DFT results

[r2SCAN+U, at the ground state's structure] LaLu(BO3)2 (P-1): estimated depth of the Ce³⁺ 5d level below the conduction band edge = 1.10 eV
[PBEsol, at the ground state's structure] Na3GdI6 (C2): estimated depth of the Ce³⁺ 5d level below the conduction band edge = 1.00 eV